Simulation summary

tetragonal Hf2FeIr (P4/mmm, no. 123); MACE-MPA-0 (machine-learned potential); volume of the unit cell 66.52 Å³; number of formula units Z 1
Ca3CoO6 (C2/m); SevenNet-0 (machine-learned potential); unit cell volume 250.8 Å³; number of atoms in the cell 20; volume per atom 12.54 Å³
ZrSi2-type HfGe2; SevenNet-0 (machine-learned potential); conventional cell volume (12 atoms) 218.0 Å³; volume per atom 18.17 Å³
HfTiGe2Te2 (P4mm); rMS-RPBEl; unit-cell volume 120.8 Å³; number of atoms in the cell 6
tetragonal Al2AsPO8 (I-4, no. 82); PBEsol; cell volume (48 atoms) 773.6 Å³
Ni2Ga2O5 (C2/m); r2SCAN+U; cell volume V 1428 Å³; number of formula units Z 16; volume per atom 9.920 Å³
tetragonal ZnCu2 (I4/mmm, no. 139); r²SCAN; volume of the conventional unit cell 73.27 Å³; number of atoms in the cell 6
tetragonal GdBi3O6 (I-42m, no. 121); r2SCAN+rVV10; volume of the unit cell 1351 Å³; number of atoms in the cell 80
orthorhombic CaTiO3 (Amm2, no. 38); rigid-ion Morse (force field) (remark: doubtful); unit cell volume 113.9 Å³; number of atoms in the cell 10
GaAsO4 (C2221); r2SCAN+rVV10; volume of the unit cell (Z = 4) 336.7 Å³
rhombohedral HfZrMoSe6 (R3, no. 146); rev-vdW-DF2; conventional cell volume (hexagonal axes, Z = 3) 623.5 Å³
rhombohedral Li4RaSb2 (R-3m, no. 166); r²SCAN; cell volume V (hexagonal axes, Z = 3) 541.8 Å³
trigonal MgZn2O3 (P3m1, no. 156); MACE-MPA-0 (machine-learned potential); unit cell volume 147.8 Å³; number of atoms in the cell 12
monoclinic Zn3HgSSe2Te (Pm, no. 6); PBE; cell volume V 206.0 Å³; number of atoms in the cell 8; volume per atom 25.76 Å³
orthorhombic Mg3Ta2TiOs6 (Cmmm, no. 65); PBEsol; unit cell volume 361.7 Å³; number of formula units Z 2
orthorhombic Ni6RhZn (Fmmm, no. 69); r²SCAN; cell volume V 361.3 Å³; number of formula units Z 4